Computed values

C₁₈H₁₈O in P2₁, no. 4
functional: r2SCAN+rVV10
n(C 2p) per atom summed over filled states: 2.9
centre of gravity of the occupied C 2p states with respect to the top of the valence band: -4.70 eV
n(H 1s) per atom summed over filled states: 0.7
centre of gravity of the occupied H 1s states with respect to the top of the valence band: -5.47 eV
n(O 2p) per atom summed over filled states: 4.6
centre of gravity of the occupied O 2p states with respect to the top of the valence band: -3.60 eV

BiTeSe4 in P2/m
functional: r2SCAN+rVV10
n(Bi 6s) per atom summed over filled states: 1.9
centroid of the occupied Bi 6s PDOS (EF = 0): -10.48 eV
n(Bi 6p) per atom summed over filled states: 2.4
n(Te 5s) per atom summed over filled states: 1.9
centroid of the occupied Te 5s PDOS (EF = 0): -11.61 eV
n(Te 5p) per atom summed over filled states: 3.2

ScNiPt2 in P4/mmm
functional: DFT (r2SCAN)
n(Sc 3d) per atom summed over filled states: 1.9
centroid of the occupied Sc 3d PDOS (EF = 0): -3.05 eV
n(Ni 3d) per atom summed over filled states: 8.8
centroid of the occupied Ni 3d PDOS (EF = 0): -1.64 eV
n(Pt 5d) per atom summed over filled states: 9.0
centroid of the occupied Pt 5d PDOS (EF = 0): -3.62 eV

Ru3PdAl4 in Pmmm
functional: DFT (r2SCAN)
n(Ru 4d) per atom summed over filled states: 7.7
centroid of the occupied Ru 4d PDOS (EF = 0): -2.07 eV
n(Pd 4d) per atom summed over filled states: 9.3
centroid of the occupied Pd 4d PDOS (EF = 0): -3.90 eV
n(Al 3p) per atom summed over filled states: 2.0
centroid of the occupied Al 3p PDOS (EF = 0): -3.82 eV